| crystal | symmetry | functional | N(E_F) [per eV per atom] |
|---|---|---|---|
| Sr2Mg16Ag | R3m | DFT (r2SCAN) | 0.47 |
| Fe2CoRh | P4/mmm | DFT (r2SCAN) | 0.65 |
| Zr4Zn | I4/m | DFT (r2SCAN) | 0.92 |
| TiRh2Zn | P4/mmm | DFT (r2SCAN) | 0.25 |
| YAg2Ga | P63/mmc | DFT (r2SCAN) | 0.54 |
| DyNi3Al9 | R32 | DFT (r2SCAN) | 0.17 |
| CaY2ScBi4 | P2/m | r2SCAN+rVV10 | 0.32 |
| BaSbBr | P21/m | r2SCAN+rVV10 | 0.005 |
| RuIr6Cu | P4/mmm | DFT (r2SCAN) | 1.05 |
| TbRu2P2 | I4/mmm | DFT (r2SCAN) | 0.37 |
| Sr6Au3Zn | P21/m | DFT (r2SCAN) | 0.66 |
| ordered Sr2Mg0.5Zn0.5 | P4/mmm | DFT (r2SCAN) | 0.92 |
| ordered Mg0.5Zn0.5 | Pmma | DFT (r2SCAN) | 0.27 |
| palladium ditelluride | C2/m | r2SCAN+rVV10 | 0.47 |
| Hf2NiSn | P21/m | DFT (r2SCAN) | 0.61 |
| Pd3Pt4Al2 | C2/m | DFT (r2SCAN) | 0.55 |